Simulation summary

With HSE06+SOC, we obtain for holes in Nb12WO33 (C2) (remark: The holes are so heavy that they may hop rather than move in bands, which the calculation assumes) a S at carrier concentration 1e+18 cm⁻³ and T = 900 K of 820 μV/K, a S at carrier concentration 1e+19 cm⁻³ and T = 900 K of 622 μV/K, a S at carrier concentration 1e+20 cm⁻³ and T = 900 K of 424 μV/K and a S at carrier concentration 1e+21 cm⁻³ and T = 900 K of 230 μV/K.

Calculations on Ni2Ag3 (R-3m) with HISS yield a calculated energy gap of 0.0 eV.

Calculations on a film of TiO2(100) [P42/mnm] on tetragonal NaMgAs(001) with r2SCAN+rVV10 with HSE06 band edges yield an E_v(TiO2) - E_v(NaMgAs) of -2.96 eV and an E_c(TiO2) - E_c(NaMgAs) of -1.34 eV.

With r2SCAN+rVV10, we obtain for C6H6As2Cl4N2 (P-1) a NN C–H separation of 1.08 Å, a NN C–N separation of 1.34 Å, a NN As–N separation of 1.84 Å and a NN As–Cl separation of 2.22 Å.

Calculations on CrMn2Ni9 (P4/mmm) with DFT (r2SCAN) yield an electric field gradient V_zz at Cr of 1.70 ×10²¹ V/m², an EFG asymmetry (Cr) of 0.00, an absolute value of the nuclear quadrupole coupling constant of chromium of 6.17 MHz, a maximum chromium nuclear quadrupole resonance (NQR) frequency of 3.09 MHz, an electric field gradient V_zz at Mn of 0.24 ×10²¹ V/m² and an EFG asymmetry (Mn) of 0.00.

With r2SCAN+rVV10, we obtain for C6H8N10O10 (P-1) a C24 of -0.1 GPa, a C25 of -6.0 GPa, a C26 of 8.7 GPa, a C34 of -4.6 GPa, a C35 of -8.1 GPa and a C36 of 4.4 GPa.

With DFT (r2SCAN), we obtain for SrZn2Ge2 (I4/mmm) an electric field gradient V_zz at Sr of 2.17 ×10²¹ V/m², an EFG asymmetry (Sr) of 0.00, an absolute value of the nuclear quadrupole coupling constant of strontium of 16.0 MHz, a maximum strontium nuclear quadrupole resonance (NQR) frequency of 2.67 MHz, an electric field gradient V_zz at Zn of -2.28 ×10²¹ V/m² and an EFG asymmetry (Zn) of 0.00.

With r2SCAN+rVV10, we obtain for a C15 YRh2(110)/tetragonal HgCdTe2(112) [zincblende (110)] junction a shortest interatomic distance across the interface of 2.62 Å and an interfacial dipole energy of -0.34 eV.

With DFT (r2SCAN), we obtain for La2Fe2Si2C (C2/m) a rigidity modulus of 51.0 GPa, a modulus of elasticity of 126 GPa, a Poisson ratio of 0.24, a density ρ of 5.92 g/cc, an incompressibility K of 76.9 GPa and a universal elastic anisotropy (A_U) of 1.2.

Calculations on a MgPd2Ag6(100) slab (C2/m) (11.5 Å thick) with DFT (r2SCAN) (remark: doubtful) yield a mean density of states in a window of roughly ±0.2 eV centred on E_F of 0.327 states/eV per atom.

Calculations on Pd8BiSb2 (P-1) with DFT (r2SCAN) yield a resistivity × MFP, worst axis of 30.2 ×10⁻¹⁶ Ω m².

Calculations on a vanadium-on-Ga substitution in chalcopyrite GaAlAs2 with r2SCAN with HSE06 band edges yield a zero-phonon line (ZPL) for hole capture at q = -1 of 1.67 eV, a d_FC (hole capture, initial charge state -1) of 0.12 eV, a ⟨ħω⟩ (h⁺ capture, initial q = -1) of 28 meV, a HR factor S, lower limit (h⁺ capture, charge state -1) of 4.1, a classical activation energy for non-radiative capture of a hole by the defect with charge -1 of 5.22 eV and a peak photon energy emitted if hole capture by the -1 charge state is radiative of 1.55 eV.

Calculations on amorphous Se0.79Sb0.12Si0.09 with a learned potential (remark: the network and its density may be an artifact of the potential) yield a density ρ of 4.215 g/cc and an atomic number density of 31.919 atoms/nm³.

Calculations on Ta2VRu (Fm-3m) with DFT (r2SCAN) yield an absorptive part of the interband relative permittivity at 3 eV of 21 and an absorptive part of the interband relative permittivity at 5 eV of 13.

Calculations on Rb2CuZn2Ga2AlS8 (Cc) with hybrid DFT (HSE06) yield a calculated energy gap of 3.1 eV.

With hybrid DFT (HSE06), we obtain for Na2SrSn3O8 (R3m) a calculated energy gap of 3.5 eV.

With r2SCAN+rVV10 with dielectric-dependent hybrid r2SCAN band edges, we obtain for a film of cubic ZnSe(100) on cubic AlAs(100), lattice match 2 (remark: this method missed its lab check) an E_c(ZnSe) - E_c(AlAs) of 0.28 eV.

Calculations on electron carriers in SrIn2 (P63/mmc) with r2SCAN+SOC (remark: The undoped crystal's own electrons and holes change the coefficient by 10 μV/K or more up to 10²⁰ per cm³ at 300 K, up to 10²¹ at 600 K and up to 10²¹ at 900 K, and the second set's often at heavier doping and lower temperature too. Those values hang on the overlap, and on giving electrons and holes the same relaxation time. r2SCAN can close a real gap. HSE06 gives these bands no gap) yield a S at carrier concentration 1e+18 cm⁻³ and T = 900 K of -58 μV/K, a S at carrier concentration 1e+19 cm⁻³ and T = 900 K of -59 μV/K, a S at carrier concentration 1e+20 cm⁻³ and T = 900 K of -67 μV/K and a S at carrier concentration 1e+21 cm⁻³ and T = 900 K of -78 μV/K.

Calculations on Ni2PdZn4 (I4/mmm) with DFT (r2SCAN) yield an unscreened free-electron (Drude) plasma energy of 4.68 eV, an unscreened plasma energy (minimum over polarisation directions) of 4.19 eV, a lowest-energy plasmon of 12.91 eV, a −ε_1/ε_2 at 633 nm of 0.70, an opaque-surface solar absorptance α_sol of 34 % and a visible transmittance T_vis at a film thickness of 10 nm of 34 %.

Calculations on TiNbMnRh (P4mm) with DFT (r2SCAN) yield a real relative permittivity (n² − k²) at 633 nm of -2.0 and an imaginary relative permittivity (2nk) at 633 nm of 30.

With DFT (r2SCAN), we obtain for Ca2Pt6Ge (C2/m) a ħω_p of 3.47 eV, an RMS Fermi velocity of 4.95 ×10⁵ m/s, a resistivity–mean free path product (ρλ) of 21.3 ×10⁻¹⁶ Ω m², a ħω_p,min of 2.64 eV, an ω_p,max of 4.04 eV and a best-axis ρλ of 16.4 ×10⁻¹⁶ Ω m².

With r2SCAN+U, we obtain for NaTlUF6 (P-31c) an E_form of -3.3 eV atom⁻¹.

Calculations on SrLaGe2 (Pmc21) with DFT (r2SCAN) yield an absolute value of the nuclear quadrupole coupling constant of lanthanum of 43.9 MHz and a maximum lanthanum nuclear quadrupole resonance (NQR) frequency of 9.36 MHz.

With r2SCAN+rVV10, we obtain for Y6FeBr10 (P-1) an atomic volume of 30 Å³ per atom.